Simulation summary

Task: estimate the r2SCAN result for triclinic Au2Pt2Pd5 [P-1].
Answer: Pd 4d contribution to N(E_F) in states per eV per Pd atom 1.32, Pt 5d contribution to N(E_F) in states per eV per Pt atom 1.59 and Au 5d contribution to N(E_F) in states per eV per Au atom 0.34

Q: What does r²SCAN+U give for triclinic Co2NaAs3O10 [P-1]?
A: The elastic stiffness C44 is 33.1 GPa, the elastic stiffness C55 is 38.7 GPa, the elastic stiffness C66 is 31.1 GPa, the elastic stiffness C14 is -1.5 GPa, the elastic stiffness C15 is 8.0 GPa and the elastic stiffness C16 is 4.0 GPa.

Task: estimate the r2SCAN result for pinchite (Hg5O4Cl2).
Answer: magnitude of the Cl quadrupole coupling constant 4.85 MHz and highest zero-field quadrupole resonance frequency of the Cl nuclei 2.58 MHz

Q: What does r2SCAN give for monoclinic Al2Zn3Ba2 [C2/m]?
A: The N(E_F) is 0.57 per eV per atom.

Task: estimate the HSE06 result for the Al–Mg complex (Al_Ti–Mg_Ti) in anatase TiO2 [I41/amd] (remark: the host may rearrange around Al_Ti–Mg_Ti(+1); a lower state of Al_Ti–Mg_Ti(+1) may be missing; shallow levels aren't counted).
Answer: highest stable charge state 1 e

Q: What does r2SCAN give for tetragonal SnRh3La2Ge4 [P-4m2]?
A: The N(E_F) is 0.40 per eV per atom.

Q: What does r2SCAN give for tetragonal Ir5Sc2P2 [P4/mmm]?
A: The mean Bader charge on scandium atoms is 1.72 e, the mean Bader charge on iridium atoms is -0.65 e and the mean Bader charge on phosphorus atoms is -0.10 e.

Q: What does PBEsol give for rhombohedral AlMgAg2Sc4 [R-3m] (ε_[11-20] = +0.75%, uniaxial)?
A: The mean atomic volume is 20.1 Å3/atom.

Q: What does r²SCAN+U give for triclinic Cr2Ni8O11 [P-1]?
A: The formation energy is -1.47 eV atom⁻¹.

Q: What does r²SCAN+rVV10 shifted to the HSE06 gap give for monoclinic Li3Rb2Br5 [C2/m]?
A: The long-wavelength refractive index is 1.70, the high-frequency dielectric constant is 2.87, the refractive index at a wavelength of 589 nm is 1.72, the long-wavelength refractive-index anisotropy is 0.004, the refractive-index anisotropy at 589 nm is 0.005 and the Abbe no. is 39.

Q: What does r2SCAN give for tetragonal In3Pd4Ti [P4/mmm]?
A: The N(E_F) is 0.56 per eV per atom.

Q: What does PBEsol+D3(BJ) give for monoclinic C34H16 [P21/c] ((001) plane strained biaxially by -0.75%)?
A: The effective mass of electrons is 1.38 mₑ.

Q: What does r²SCAN + spin-orbit coupling give for free holes in perovskite InBiO3 [Pna21]?
A: The highest power factor normalised by the relaxation time at 300 K is 25 ×10¹⁰ W/(m K² s), the highest power factor normalised by the relaxation time at 600 K is 30 ×10¹⁰ W/(m K² s) and the highest power factor normalised by the relaxation time at 900 K is 28 ×10¹⁰ W/(m K² s).

Task: estimate the r2SCAN result for trigonal AlGaN2 [P3m1] (600 K).
Answer: median mean free path (MFP) of heat-conducting phonons 150 nm, median heat-carrier speed 4.7 km/s and median relaxation time τ of the heat carriers 31 ps

Task: estimate the r²SCAN+rVV10 result for P63/mmc MoSe2(0001) on Pm-3m SrTiO3(100).
Answer: W_sep 0.502 J m-2, shortest nearest-neighbour distance across the interface 2.99 Å and potential step due to the interface dipole -0.151 eV

Task: estimate the r2SCAN result for tetragonal SnGaPt2Ba [P4/nmm].
Answer: electric field gradient V_zz at Ba -2.91 ×10²¹ V/m², asymmetry parameter η of the Ba EFG tensor 0.00, magnitude of the Ba quadrupole coupling constant 16.6 MHz, highest zero-field quadrupole resonance frequency of the Ba nuclei 8.30 MHz, electric field gradient V_zz at Ga 3.88 ×10²¹ V/m² and asymmetry parameter η of the Ga EFG tensor 0.00

Task: estimate the r²SCAN + spin-orbit coupling result for conduction electrons in marcasite-type RuP2 [Pnnm] (remark: The undoped crystal's own electrons and holes change the coefficient by 10 μV/K or more up to 10¹⁸ per cm³ at 600 K and up to 10¹⁹ at 900 K, and the second set's often at heavier doping and lower temperature too. Those values, of which some even have their sign reversed, hang on the gap, and on giving electrons and holes the same relaxation time. r2SCAN usually makes a gap too narrow. HSE06 gives these bands a gap of 1.05 eV).
Answer: Seebeck coefficient S at T = 600 K and doping concentration 1e+18 cm⁻³ -474 μV/K, Seebeck coefficient S at T = 600 K and doping concentration 1e+19 cm⁻³ -420 μV/K, Seebeck coefficient S at T = 600 K and doping concentration 1e+20 cm⁻³ -230 μV/K and Seebeck coefficient S at T = 600 K and doping concentration 1e+21 cm⁻³ -83 μV/K

Task: estimate the r2SCAN result for trigonal VTi3C2Sb2 [P3m1].
Answer: volume-normalised absorption cross-section of a small spherical particle in water over 400–700 nm 16 μm²/μm³ and volume-normalised absorption cross-section of a small spherical particle in water over 700–1350 nm 5.0 μm²/μm³

Q: What does r2SCAN give for tetragonal Pt3W [I4/mmm]?
A: The N(E_F) is 0.67 per eV per atom.

Task: estimate the r2SCAN result for orthorhombic Ru2RaXe5F22 [Fmmm].
Answer: mean atomic volume 19.5 Å3/atom

Q: What does HSE06 + spin-orbit coupling give for holes in K2UGeO6 [P42/m] (remark: The holes are so heavy that they may hop rather than move in bands, which the calculation assumes)?
A: The Seebeck coefficient S at T = 900 K and doping concentration 1e+18 cm⁻³ is 788 μV/K, the Seebeck coefficient S at T = 900 K and doping concentration 1e+19 cm⁻³ is 589 μV/K, the Seebeck coefficient S at T = 900 K and doping concentration 1e+20 cm⁻³ is 391 μV/K and the Seebeck coefficient S at T = 900 K and doping concentration 1e+21 cm⁻³ is 193 μV/K.

Task: estimate the r²SCAN with HSE06 band edges result for a vacant Pt site in orthorhombic PtPd2MgO6 [Cmmm] (in equilibrium with the host's decomposition products).
Answer: defect formation energy at mid-gap 1.83 eV

Q: What does r²SCAN+rVV10 give for orthorhombic AlAgTe2 [Pmn21] (300 K)?
A: The median mean free path (MFP) of heat-conducting phonons is 16 nm, the median heat-carrier speed is 1.4 km/s and the median relaxation time τ of the heat carriers is 11 ps.

Q: What does r2SCAN give for dilute-limit Al incorporation in AuCu3-type Tl3Y [Pm-3m] (remark: it replaces Tl; with a chemical potential of -0.07 eV for the replaced atom)?
A: The heat of solution with respect to the pure elemental solute is 0.19 eV.